Computed values

| Formula | Space group | System | Theory | Result |
|---|---|---|---|---|
| Zn2Ti3O8 | C2/m | (100) surface, ending in Zn over 4 O, from the bulk band edges | HSE06 | surface electron affinity 3.7 eV |
| WPd2 intermetallic | Immm | +3% biaxial strain in the (001) plane | HSE06 | mean atomic volume 15 Å³ per atom |